Simulation summary

Within DFT-r2SCAN, Ti3NbN (titanium niobium nitride) [Pm-3m, no. 221] is found to have a unit cell volume (Z = 1) of 72.62 Å³. Within SevenNet-0 (machine-learned potential), FeTi2S2Se2 [C2/m, no. 12] is found to have a unit cell volume (14 atoms) of 245.2 Å³ and a volume per atom of 17.52 Å³. Within LAK, SrNbPO2 [P4/mmm, no. 123] is found to have a unit cell volume (Z = 1) of 85.14 Å³. CdIrF6 (cadmium iridium fluoride) [R-3, no. 148] was studied in SevenNet-l3i5 (machine-learned potential), where its unit cell volume (hexagonal axes, 24 atoms) equals 385.7 Å³. Within DFT-r2SCAN, Rb2Li14Pd3O14 (rubidium lithium palladium oxide) [Immm, no. 71] is found to have a unit cell volume of 658.0 Å³ and a number of formula units Z of 2. Within r²SCAN+U, ferric molybdate [Pbcn, no. 60] is found to have a unit cell volume (68 atoms) of 1127 Å³. ZrW6 [Fmmm] was studied in MACE-MPA-0 (machine-learned potential), where its unit cell volume equals 470.4 Å³, its number of atoms in the cell equals 28 and its volume per atom equals 16.80 Å³. HoYAc2O6 (holmium yttrium actinium oxide) [P21/c, no. 14] was studied in DFT-r2SCAN, where its unit cell volume equals 318.0 Å³ and its number of atoms in the cell equals 20. Within DFT-HSE06, NaZn2GaO4 (sodium zinc gallium oxide) [I-42m, no. 121] is found to have a unit cell volume (Z = 2) of 199.0 Å³. Within DFT-PBEsol, intermetallic Rh3Pt3Au2Zn4 [I4/mmm, no. 139] is found to have a unit cell volume (Z = 2) of 341.8 Å³ and a volume per atom of 14.24 Å³. Ba4PN [P2/m, no. 10] was studied in DFT-PBEsol, where its unit cell volume equals 241.5 Å³, its number of atoms in the cell equals 6 and its volume per atom equals 40.24 Å³. Zr3PdNiCuAl3 [P-6, no. 174] was studied in PET-OMat-S (machine-learned potential), where its unit cell volume (Z = 1) equals 152.0 Å³. Within HISS, V3C (vanadium carbide) [Pnma, no. 62] is found to have a unit cell volume (Z = 4) of 168.5 Å³ and a volume per atom of 10.53 Å³. La3Zn2Ge [Cmmm] was studied in DFT-HSE06, where its unit cell volume (Z = 2) equals 322.8 Å³. lithium hafnate [C2/m, no. 12] was studied in DFT-PBE, where its unit cell volume (12 atoms) equals 131.4 Å³. intermetallic Na3Sn [Pm-3m, no. 221] was studied in DFT-r2SCAN, where its unit cell volume (4 atoms) equals 114.6 Å³. In3AlP3As [Pmm2, no. 25] was studied in DFT-r2SCAN, where its unit cell volume equals 199.4 Å³ and its number of atoms in the cell equals 8. HfTiTa2Si4 (hafnium titanium tantalum silicide) [Pmm2, no. 25] was studied in rev-vdW-DF2 (remark: doubtful: the cell isn't fully relaxed), where its unit cell volume equals 130.2 Å³ and its number of atoms in the cell equals 8. Within DFT-r2SCAN, Mg2TaN3 (magnesium tantalum nitride) [C2/m, no. 12] is found to have a unit cell volume (Z = 4) of 249.4 Å³. intermetallic LaCo2Ga5 [P4/mmm, no. 123] was studied in DFT-r2SCAN, where its unit cell volume equals 275.2 Å³ and its number of atoms in the cell equals 16. Sr3Zr2SnO9 (strontium zirconium tin oxide) [P4/mmm, no. 123] was studied in rigid-ion Morse (force field), where its unit cell volume (Z = 1) equals 211.5 Å³. Within r²SCAN+D3(BJ)+SOC, intermetallic TaIrZn2 [I-4m2, no. 119] is found to have a unit cell volume of 116.4 Å³ and a number of atoms in the cell of 8. Within revTPSS, Ru2Al3 [I4/mmm] is found to have a unit cell volume of 135.1 Å³ and a number of formula units Z of 2. InGaSe3 (indium gallium selenide) [C2/m, no. 12] was studied in DFT-PBEsol, where its unit cell volume (Z = 4) equals 545.3 Å³ and its volume per atom equals 27.27 Å³. Within r²SCAN+SOC, Sn4SiGe3 [R3m] is found to have a unit cell volume (hexagonal axes) of 683.3 Å³, a number of formula units Z of 3 and a volume per atom of 28.47 Å³. Within DFT-HSE06, silicon carbide [C2/m, no. 12] is found to have a unit cell volume of 171.5 Å³ and a number of atoms in the cell of 16. Within PET-OMat-S (machine-learned potential), Mg4Sc2N [I4/mmm] is found to have a unit cell volume of 296.5 Å³, a number of atoms in the cell of 14 and a volume per atom of 21.18 Å³. Rb3CoH6 (rubidium cobalt hydride) [Fm-3m, no. 225] was studied in DFT (LDA), where its unit cell volume (40 atoms) equals 563.5 Å³. Ag2MgS2 (silver magnesium sulfide) [P21/c, no. 14] was studied in vdW-DF, where its unit cell volume equals 218.5 Å³ and its number of formula units Z equals 2. Within DFT (LDA), Cd2Si2AsSb3 [C2, no. 5] is found to have a unit cell volume of 440.3 Å³, a number of formula units Z of 2 and a volume per atom of 27.52 Å³. Within DFT-r2SCAN, intermetallic AuIn2 [Pnma, no. 62] is found to have a unit cell volume (12 atoms) of 270.5 Å³ and a volume per atom of 22.54 Å³. Within DFT (LDA), Sn [Pm-3m] is found to have a unit cell volume (1 atom) of 26.96 Å³.